Computed values

Calculations on HgSnBaO2Cl2 (#8) with DFT (r2SCAN) yield a lowest optical phonon frequency at Γ (imaginary shown as negative) of 46.31 1/cm, an average high-frequency dielectric constant of 4.114 and a mean long-wavelength refractive index of 2.028.
With hybrid DFT (HSE06), we obtain for RuLi4H6 (#167) a calculated electronic band gap of 3.86 eV.
With r²SCAN+rVV10, we obtain for non-crystalline arsenic-selenium (26 at.% As and 74 at.% Se) (remark: a learned potential made the glass; this method failed its lab check; its conductivities tend to be low) an Allen-Feldman thermal conductivity at 600 K of 0.146 W/mK.
Calculations on C11H13BrN2O (#4) with r²SCAN+rVV10 yield an E_form of -0.11 eV per atom.
Calculations on SnTe3 (#129) with r²SCAN+rVV10 yield an E_form of -0.09 eV per atom.
Calculations on ZrSnNa2Se2S2 (#10) with SevenNet-l3i5 (machine-learned potential) yield a transverse wave speed cT in a polycrystalline solid of 2.115 km s⁻¹ and a Debye characteristic temperature from elastic data of 241.3 K.
With DFT (r2SCAN), we obtain for a chemically disordered alloy of RuAl0.233Sc0.767 (#221) a volume of 15.6 Å³ per atom.
With DFT (r2SCAN), we obtain for Gd2AsO2 (#64) a largest atomic magnetic moment of 6.84 μ_B, a μ_0M_s of 0.00 T and an energy gain of the FM state over the most stable alternative spin configuration of -6 meV per magnetic atom.
With DFT (r2SCAN), we obtain for Th2C2As (#15) a magnetic moment of 0.00 Bohr magnetons per atom.
With DFT (PBEsol), we obtain for NiCo3Mn4 (#123) a single-crystal elastic constant C44 of 133.0 GPa, a ν (Hill average) of 0.283, a vL (polycrystal) of 6.404 km s⁻¹, a transverse wave speed cT in a polycrystalline solid of 3.521 km s⁻¹ and a Debye characteristic temperature from elastic data of 520.8 K.
With r²SCAN's bands fitted to HSE06's (with spin-orbit coupling), we obtain for Mo3Mg2O8 (#186) an electronic band gap used (HSE06 hybrid functional, spin-orbit effects included) of 2.97 eV.
Calculations on GaAl2NP2 (Imm2) with DFT (r2SCAN) yield an E_form of -0.71 eV per atom.
Calculations on Ni2MgO4 (#141) with r²SCAN+U yield an energy above hull (E_hull) of 37 meV atom⁻¹ and a mass density of 4.90 g/cm3.
Calculations on Re(0001)/NiGe(011) with r²SCAN+rVV10 yield a work of interfacial separation per unit area of 3.22 J m⁻², a Wad (capped at 2γ_metal) of 3.22 J m⁻², a θc of 90 ° and an equilibrium interfacial distance d0 of 1.95 Å.
With DFT (r2SCAN), we obtain for PdCaSi2 (#63) a dNN(Si–Si) of 2.38 Å, a Pd–Si nearest-neighbor distance of 2.43 Å and a Ca–Si nearest-neighbor distance of 3.12 Å.
With DFT (r2SCAN), we obtain for GaCr3Ta2 (#166) a C_abs/V of a small sphere in water (400–700 nm) of 11 μm²/μm³ and a C_abs/V of a small sphere in water (700–1350 nm) of 3.6 μm²/μm³.
Calculations on PuBr3-type DyCl3(001)/orthorhombic Zn2SnO4(100) [spinel (110)] with r²SCAN+rVV10 yield an interface separation energy of 0.683 J m⁻², a d_min (film–substrate) of 2.12 Å and a potential step due to the interface dipole of 0.884 eV.
Calculations on Zn2Ni2PtCoTi2 (#21) with DFT (r2SCAN) yield an E_form of -0.49 eV per atom.
Calculations on free carriers (electrons) in C4H14F5N2Sc (#72) with r²SCAN+SOC yield a S (900 K, doping 1e+18 cm⁻³) of -831 μV/K, a S (900 K, doping 1e+19 cm⁻³) of -633 μV/K, a S (900 K, doping 1e+20 cm⁻³) of -434 μV/K and a S (900 K, doping 1e+21 cm⁻³) of -232 μV/K.
With DFT (r2SCAN), we obtain for MnSr2N3 (#2) (at 300 K) an upper cut-off frequency enclosing 50% of the integrated spectral thermal conductivity κ(ω) for 100 nm grains of 72 1/cm and an upper cut-off frequency enclosing 90% of the integrated spectral thermal conductivity κ(ω) for 100 nm grains of 187 1/cm.
Calculations on MgLa6Ca (#12) with DFT (r2SCAN) yield a volume of 36.4 Å³ per atom.
Calculations on non-crystalline Si19.8Al18.3O52.1N9.9 with r²SCAN with HSE06's shift (remark: a learned potential made the glass) yield a calculated Tauc gap of 5.807 eV and a refractive index at 633 nm of 1.667.
Calculations on Mn2EuSb2 (#164) with r²SCAN+rVV10 yield an E_form of -0.66 eV per atom.
Calculations on Cu2Pd3Mn (#164) with DFT (r2SCAN) yield a local magnetic moment on Mn of 4.13 μ_B and a local magnetic moment on Cu of 0.03 μ_B.
Calculations on Au5AgSb6 (#12) with DFT (r2SCAN) yield a stiffness coefficient c44 of 44.9 GPa, a stiffness coefficient c55 of 41.6 GPa, a stiffness coefficient c66 of 27.0 GPa, a stiffness coefficient c15 of -21.9 GPa, a stiffness coefficient c25 of 27.7 GPa and a stiffness coefficient c35 of 2.9 GPa.
Calculations on non-crystalline IGO (In:Ga = 95:5) with r²SCAN with HSE06's shift (remark: a learned potential made the glass) yield a refractive index at 633 nm of 2.148.
Calculations on the (100) surface of Mg2PN3 (Cmc21) with r²SCAN+rVV10 (remark: about 1.2 eV more on a face of like energy) yield a semilocal ionisation potential IP = E_vac − EV of 3.82 eV and a surface electron affinity Eea calculated with a semilocal XC functional of -0.47 eV.
With DFT (r2SCAN), we obtain for TiRh3Sr8O16 (#121) a mean Bader basin volume V_Bader of Sr of 16.3 Å3, a mean Bader basin volume V_Bader of Rh of 10.4 Å3, a mean Bader basin volume V_Bader of Ti of 6.6 Å3 and a mean Bader basin volume V_Bader of O of 13.4 Å3.
Calculations on Fe2W (#194) with DFT (r2SCAN) (remark: without LO-TO splitting) yield a top zone-centre optical mode of 434 1/cm.
With PBEsol+SOC, we obtain for Hf (#194) a room-temperature resistivity of 58.0 μΩ cm. In the lab, Hf (hcp, P63/mmc) shows a resistivity of 33.7 μΩ cm (298 K, commercially pure, 0.2-3% Zr).
With DFT (r2SCAN), we obtain for tetragonal Mn3Ge (I4/mmm) a root mean square atomic displacement (Mn, ∥ c, 298 K) of 0.071 Å, an rms vibrational amplitude of manganese in a direction perpendicular to c at 298 K of 0.067 Å, a root mean square atomic displacement (Ge, ∥ c, 298 K) of 0.071 Å and an rms vibrational amplitude of germanium in a direction perpendicular to c at 298 K of 0.067 Å.
With DFT (r2SCAN), we obtain for Rh2NiMn3As3 (#38) a volume of 14.6 Å³ per atom.